DFT results

formula & space group & method & hyperbolic spectral bandwidth Δ(ħω) [eV] & mean imaginary part of the interband dielectric function from 800 to 2500 nm \\
\hline
AuPt2ZnO6 & Cmmm, orthorhombic & r2SCAN meta-GGA & 0.25 & 1.4 \\
InAuAg2Mg2Sc2 & P-4m2, tetragonal & r2SCAN meta-GGA & 0.00 & 38 \\
Al2Zr6P & P-62m, hexagonal & r2SCAN meta-GGA & 0.00 & 34 \\
Ga3CuPt4La2 & P-4m2, tetragonal & r2SCAN meta-GGA & 0.00 & 42 \\
GaIr4Sr2Ge3 & P-4m2, tetragonal & r2SCAN meta-GGA & 0.00 & 36 \\
Ba2IrIn6 & P-3m1 & r2SCAN meta-GGA & 0.00 & 45 \\
PdNiGe & P-62m, hexagonal & r2SCAN meta-GGA & 0.00 & 31 \\
Zn4RhBa & Pmma, orthorhombic & r2SCAN meta-GGA & 0.00 & 39 \\
InMg3Sr4 & P4/mmm, tetragonal & r2SCAN meta-GGA & 0.00 & 20 \\
BiSnIn2Au4 & Fmmm, orthorhombic & r2SCAN meta-GGA & 0.00 & 34 \\
Zr2TaZn & Pmmm & r2SCAN meta-GGA & 0.00 & 38 \\
In4Sb3Se & I-42m, tetragonal & r2SCAN+rVV10 & 0.00 & 4.4 \\